At the r2SCAN meta-GGA level, TaCrP (Pnma) shows a dω_max/dP of 3.0 cm-1/GPa, a Grueneisen coefficient of the highest-lying vibrational mode of 1.66, a minimum mode Grüneisen parameter for frequencies at or above 50 cm-1 of 1.24 and a bulk modulus (K) of 232 GPa.

According to r2SCAN+rVV10, In4As3P (P-43m) has a dω_max/dP of 6.8 cm-1/GPa, a Grueneisen coefficient of the highest-lying vibrational mode of 1.42, a minimum mode Grüneisen parameter for frequencies at or above 50 cm-1 of -2.2 and a bulk modulus (K) of 63 GPa.

At the r2SCAN meta-GGA level, Sr6Al7O16 (I-43d) shows a dω_max/dP of 9.7 cm-1/GPa, a Grueneisen coefficient of the highest-lying vibrational mode of 1.10, a minimum mode Grüneisen parameter for frequencies at or above 50 cm-1 of -4.8 and a bulk modulus (K) of 100 GPa.

At the r2SCAN meta-GGA level, SrAl2H2 (P-3m1) shows a dω_max/dP of 3.7 cm-1/GPa, a Grueneisen coefficient of the highest-lying vibrational mode of 0.11, a minimum mode Grüneisen parameter for frequencies at or above 50 cm-1 of 0.02 and a bulk modulus (K) of 42 GPa.

At the r2SCAN meta-GGA level, ZrGe (Pnma) shows a dω_max/dP of 3.7 cm-1/GPa, a Grueneisen coefficient of the highest-lying vibrational mode of 1.90, a minimum mode Grüneisen parameter for frequencies at or above 50 cm-1 of 1.2 and a bulk modulus (K) of 132 GPa.